First-principles data

r2SCAN+rVV10 gives monoclinic InBr₃ (C2/m) (calculated at 600 K) a frequency below which heat is carried in 100 nm grains (50%) of 32 cm-1 and a frequency below which heat is carried in 100 nm grains (90%) of 83 cm-1.

LDA gives monoclinic Ba₃In₂N₄ (C2/c) (compare: mixture) a computed band gap in LDA of 1.29 eV.

HSE06 predicts that orthorhombic TiMo₅ (Cmmm) (remark: without LO-TO splitting) has a top optical phonon of 301 cm⁻¹.

vdW-DF-cx predicts that tetragonal HgZnSe₂ (P4̄m2) (ordering with Pm symmetry, 67% of pairs unlike) (remark: doubtful: it includes the strain energy of another functional's geometry) has an energy relative to the R3m order of -13.58 meV/atom.

HSE12 gives cubic La₂Zr₂O₇ (Fd3̄m) a computed band gap of 6.2 eV.

r²SCAN predicts that tetragonal Y₃AuIn₂ (P4/mmm) has a permittivity at 633 nm (ε1) of -1.8 and a permittivity at 633 nm (ε2) of 20.

r2SCAN with HSE06 band edges gives interstitial H in MgP4 (P21/c) (remark: further charges may be stable) a transition level above valence band (+1/-1) of 1.14 eV and a transition level below conduction band (+1/-1) of 0.07 eV.

r²SCAN gives tetragonal Sr₂AgO₂F₂ (I4/mmm) a permittivity at 633 nm (ε1) of 0.44 and a permittivity at 633 nm (ε2) of 0.28.

r²SCAN gives orthorhombic SrS₃(010) surface (Aea2) a surface energy of 0.3 J/m².

HSE06 predicts that trigonal Nb₃CrAl₂Si₂ (P3m1) has a computed band gap of 0.0 eV.

PET-OMat-S (machine-learned potential) predicts that tetragonal GeTa₄C₄Sn (I4̄) has a shear modulus (Hill average) of 14.30 GPa, a Young's modulus (Hill average) of 41.33 GPa, an elastic constant C11 of 160.2 GPa, an elastic constant C12 of 114.1 GPa, an elastic constant C13 of 111.7 GPa and an elastic constant C33 of 141.9 GPa.

r²SCAN gives hexagonal ZrMn₆GaSn₅ (P6̄m2) a largest atomic moment of 3.52 μB, a magnetisation of 0.00 T, a size of the spin polarisation at Fermi level of 0.00 % and a lead of parallel spins over the best other order of -11 meV per magnetic atom.

r²SCAN gives orthorhombic Cu₂OF₂ (Fddd) a volume of 15 Å³ per atom.

r²SCAN predicts that FeIr2Pt (I-4m2) has a sizes of spin moments (with spin-orbit coupling, Fe) of 3.32 μB, a sizes of spin moments (with spin-orbit coupling, Ir) of 0.17 μB, a sizes of spin moments (with spin-orbit coupling, Pt) of 0.17 μB and a net spin moment (with spin-orbit coupling) of 3.71 μB per formula unit.

HSE06 predicts that monoclinic CuSbS₂ (C2/c) has a computed band gap of 1.9 eV. Experiment gives CuSbS2 (Pnma) a band gap of 1.5 eV (approximate).

r²SCAN predicts that orthorhombic Cm₃AsS₂ (Immm) has a computed band gap with spin-orbit coupling of 0.00 eV.